First-principles data

When NiPdSi₂ in Pmc2₁ is calculated with DFT (r2SCAN), the imaginary part of the dielectric constant due to interband transitions at 3 eV is 14 and the imaginary part of the dielectric constant due to interband transitions at 5 eV is 11.
When Sc5In2Si2 in Cmce is calculated with DFT (r2SCAN), the imaginary part of the dielectric constant due to interband transitions at 0.5 eV is 71, the imaginary part of the dielectric constant due to interband transitions at 0.75 eV is 40, the imaginary part of the dielectric constant due to interband transitions at 1 eV is 27, the imaginary part of the dielectric constant due to interband transitions at 1.25 eV is 22, the imaginary part of the dielectric constant due to interband transitions at 1.5 eV is 19 and the imaginary part of the dielectric constant due to interband transitions at 2 eV is 16.
When Rh₄Ga₃Sn in I4/mmm is calculated with DFT (r2SCAN), the imaginary part of the dielectric constant due to interband transitions at 3 eV is 12 and the imaginary part of the dielectric constant due to interband transitions at 5 eV is 5.3.
We ran DFT (r2SCAN) on Sr₂MgGa₄Ge₃ in P4̄m2 and found that its imaginary part of the dielectric constant due to interband transitions at 0.5 eV is 83, its imaginary part of the dielectric constant due to interband transitions at 0.75 eV is 37, its imaginary part of the dielectric constant due to interband transitions at 1 eV is 23, its imaginary part of the dielectric constant due to interband transitions at 1.25 eV is 23, its imaginary part of the dielectric constant due to interband transitions at 1.5 eV is 30 and its imaginary part of the dielectric constant due to interband transitions at 2 eV is 29.
We ran DFT (r2SCAN) on TiMoSb₄ in Cm and found that its imaginary part of the dielectric constant due to interband transitions at 0.5 eV is 24, its imaginary part of the dielectric constant due to interband transitions at 0.75 eV is 19, its imaginary part of the dielectric constant due to interband transitions at 1 eV is 19, its imaginary part of the dielectric constant due to interband transitions at 1.25 eV is 22, its imaginary part of the dielectric constant due to interband transitions at 1.5 eV is 24 and its imaginary part of the dielectric constant due to interband transitions at 2 eV is 23.
We ran DFT (r2SCAN) on YSc₂Mg₈ in C2/m and found that its imaginary part of the dielectric constant due to interband transitions at 0.5 eV is 96, its imaginary part of the dielectric constant due to interband transitions at 0.75 eV is 62, its imaginary part of the dielectric constant due to interband transitions at 1 eV is 40, its imaginary part of the dielectric constant due to interband transitions at 1.25 eV is 33, its imaginary part of the dielectric constant due to interband transitions at 1.5 eV is 26 and its imaginary part of the dielectric constant due to interband transitions at 2 eV is 18.
When Ca₂IrGa₂ in C2/c is calculated with DFT (r2SCAN), the imaginary part of the dielectric constant due to interband transitions at 0.5 eV is 80, the imaginary part of the dielectric constant due to interband transitions at 0.75 eV is 45, the imaginary part of the dielectric constant due to interband transitions at 1 eV is 28, the imaginary part of the dielectric constant due to interband transitions at 1.25 eV is 20, the imaginary part of the dielectric constant due to interband transitions at 1.5 eV is 15 and the imaginary part of the dielectric constant due to interband transitions at 2 eV is 11.
We ran DFT (r2SCAN) on Cr₂MnRu in Pmmm and found that its imaginary part of the dielectric constant due to interband transitions at 0.5 eV is 49, its imaginary part of the dielectric constant due to interband transitions at 0.75 eV is 33, its imaginary part of the dielectric constant due to interband transitions at 1 eV is 33, its imaginary part of the dielectric constant due to interband transitions at 1.25 eV is 30, its imaginary part of the dielectric constant due to interband transitions at 1.5 eV is 25 and its imaginary part of the dielectric constant due to interband transitions at 2 eV is 24.
We ran DFT (r2SCAN) on U₃Fe₂C₅ in I4/mmm and found that its imaginary part of the dielectric constant due to interband transitions at 0.5 eV is 31, its imaginary part of the dielectric constant due to interband transitions at 0.75 eV is 29, its imaginary part of the dielectric constant due to interband transitions at 1 eV is 27, its imaginary part of the dielectric constant due to interband transitions at 1.25 eV is 26, its imaginary part of the dielectric constant due to interband transitions at 1.5 eV is 24 and its imaginary part of the dielectric constant due to interband transitions at 2 eV is 18.
We ran DFT (r2SCAN) on ZrTi3Pd12 in P4/mmm and found that its imaginary part of the dielectric constant due to interband transitions at 3 eV is 30 and its imaginary part of the dielectric constant due to interband transitions at 5 eV is 6.6.
When SbTe5 in P2/m is calculated with r²SCAN+rVV10, the imaginary part of the dielectric constant due to interband transitions at 0.5 eV is 62, the imaginary part of the dielectric constant due to interband transitions at 0.75 eV is 71, the imaginary part of the dielectric constant due to interband transitions at 1 eV is 83, the imaginary part of the dielectric constant due to interband transitions at 1.25 eV is 57, the imaginary part of the dielectric constant due to interband transitions at 1.5 eV is 50 and the imaginary part of the dielectric constant due to interband transitions at 2 eV is 22.
We ran DFT (r2SCAN) on TiW₂AlC₂ in P6₃/mmc and found that its imaginary part of the dielectric constant due to interband transitions at 0.5 eV is 39, its imaginary part of the dielectric constant due to interband transitions at 0.75 eV is 21, its imaginary part of the dielectric constant due to interband transitions at 1 eV is 24, its imaginary part of the dielectric constant due to interband transitions at 1.25 eV is 23, its imaginary part of the dielectric constant due to interband transitions at 1.5 eV is 20 and its imaginary part of the dielectric constant due to interband transitions at 2 eV is 19.
We ran DFT (r2SCAN) on RuRhPd₂ in R3m and found that its imaginary part of the dielectric constant due to interband transitions at 0.5 eV is 154, its imaginary part of the dielectric constant due to interband transitions at 0.75 eV is 89, its imaginary part of the dielectric constant due to interband transitions at 1 eV is 73, its imaginary part of the dielectric constant due to interband transitions at 1.25 eV is 54, its imaginary part of the dielectric constant due to interband transitions at 1.5 eV is 43 and its imaginary part of the dielectric constant due to interband transitions at 2 eV is 34.
We ran r²SCAN+rVV10 on BaAu₄As₂ in C2/m and found that its imaginary part of the dielectric constant due to interband transitions at 0.5 eV is 24, its imaginary part of the dielectric constant due to interband transitions at 0.75 eV is 23, its imaginary part of the dielectric constant due to interband transitions at 1 eV is 22, its imaginary part of the dielectric constant due to interband transitions at 1.25 eV is 18, its imaginary part of the dielectric constant due to interband transitions at 1.5 eV is 17 and its imaginary part of the dielectric constant due to interband transitions at 2 eV is 16.
When Ca8Rh2Au3 in Cmmm is calculated with DFT (r2SCAN), the imaginary part of the dielectric constant due to interband transitions at 0.5 eV is 45, the imaginary part of the dielectric constant due to interband transitions at 0.75 eV is 41, the imaginary part of the dielectric constant due to interband transitions at 1 eV is 39, the imaginary part of the dielectric constant due to interband transitions at 1.25 eV is 31, the imaginary part of the dielectric constant due to interband transitions at 1.5 eV is 24 and the imaginary part of the dielectric constant due to interband transitions at 2 eV is 12.
We ran DFT (r2SCAN) on TaRh3Zn2 in Cmmm and found that its imaginary part of the dielectric constant due to interband transitions at 3 eV is 21 and its imaginary part of the dielectric constant due to interband transitions at 5 eV is 12.